* TiWO5 (space group Pm): MACE-MPA-0 (machine-learned potential) unit-cell volume (Z = 2) 174.7 Å³
* Fe₂Pd (space group P3̄m1): DFT (PBEsol) unit-cell volume 38.17 Å³, number of formula units Z 1, volume per atom 12.72 Å³
* Mo₃V₃Sb₂ (space group R32): r2SCAN meta-GGA unit-cell volume (hexagonal axes) 374.5 Å³, number of atoms in the cell 24
* zinc-blende CdTe: MACE-MPA-0 (machine-learned potential) unit-cell volume (Z = 4) 294.6 Å³
* CuGeC (space group P3): r2SCAN meta-GGA unit-cell volume (Z = 24) 1101 Å³, volume per atom 15.29 Å³
* PbHfZn₂O₆ (space group R3): r2SCAN meta-GGA unit-cell volume (hexagonal axes, 60 atoms) 713.0 Å³, volume per atom 11.88 Å³
* WV₃Zr₂ (space group R3̄m): PET-OMat-S (machine-learned potential) unit-cell volume (hexagonal axes, 18 atoms) 308.0 Å³
* AlGaSb₂ (space group Pmm2): DFT (PBEsol) unit-cell volume 346.2 Å³, number of formula units Z 3, volume per atom 28.85 Å³
* Ca3LaMnBi5 (space group P4mm): r2SCAN meta-GGA unit-cell volume (40 atoms) 1241 Å³
* W₁₅Li₁₃N₂₈ (space group R3): r2SCAN meta-GGA unit-cell volume (hexagonal axes, 168 atoms) 1613 Å³
* Ni₄TaP₂ (space group P4₂/mnm): DFT (PBE) unit-cell volume (Z = 2) 165.8 Å³, volume per atom 11.84 Å³
* PdFe₂Mn₃ (space group P3m1): PET-OMat-S (machine-learned potential) (remark: not the ground state) unit-cell volume (6 atoms) 69.96 Å³, volume per atom 11.66 Å³
* Bi₂SbTe (space group R3̄m): r²SCAN+rVV10 unit-cell volume (hexagonal axes, 12 atoms) 388.1 Å³, volume per atom 32.34 Å³
* AlCo₂Zr (space group Fm3̄m): r2SCAN meta-GGA unit-cell volume (16 atoms) 220.9 Å³, volume per atom 13.80 Å³
* AlCsSi (space group P6̄m2): WC unit-cell volume 95.09 Å³, number of formula units Z 1, volume per atom 31.70 Å³
* Zn₂RbCsI₆ (space group Cm): r2SCAN meta-GGA unit-cell volume 894.2 Å³, number of formula units Z 2
* Sn3PbS4 (space group Pm-3m): rev-vdW-DF2 unit-cell volume 207.6 Å³, number of atoms in the cell 8
* FeKS₃ (space group R3̄m): DFT (PBEsol) unit-cell volume (hexagonal axes, Z = 6) 624.5 Å³
* In₂NaAgTe₄ (space group I4̄2m): DFT (PBEsol) unit-cell volume 561.6 Å³, number of atoms in the cell 16
* Cs2AgBiBr6 (space group C2): HSEsol unit-cell volume 2862 Å³, number of formula units Z 8, volume per atom 35.77 Å³
* Sb2Ir2O7 (space group Fd-3m): DFT (PBEsol) unit-cell volume 1046 Å³, number of atoms in the cell 88
* InZrSeS (space group R3m): DFT (PBEsol) unit-cell volume (hexagonal axes, 12 atoms) 271.8 Å³
* Ge₂ZrTiO₆ (space group R3m): DFT (PBEsol) unit-cell volume (hexagonal axes) 391.8 Å³, number of formula units Z 3
* Al₃In₂AsP₄ (space group R3m): r2SCAN meta-GGA unit-cell volume (hexagonal axes) 690.2 Å³, number of formula units Z 3
* MnCdTe₂ (space group Pmm2): HSE06 hybrid DFT (remark: not the ground state) unit-cell volume (12 atoms) 408.8 Å³, volume per atom 34.07 Å³
* AlBaSr₂ (space group P4mm): AM05 unit-cell volume 163.6 Å³, number of atoms in the cell 4
* B1-MoN (space group Fm3̄m): DFT (PBEsol) unit-cell volume 79.18 Å³, number of atoms in the cell 8
* TiSnS4 (space group P2/m): r²SCAN+rVV10 unit-cell volume 128.6 Å³, number of atoms in the cell 6
* HfTlAlBi2 (space group P-4m2): DFT (PBE) unit-cell volume 165.5 Å³, number of formula units Z 1, volume per atom 33.10 Å³
* Pr₂K₄Se₂S₅ (space group P2): r2SCAN meta-GGA unit-cell volume (Z = 1) 378.7 Å³
* ReNaH₂Cl₈ (space group P1̄): r²SCAN+rVV10 unit-cell volume 270.6 Å³, number of atoms in the cell 12
* Zn₃N₂ (space group P3̄m1): PET-OMAD-S (machine-learned potential) unit-cell volume 54.01 Å³, number of atoms in the cell 5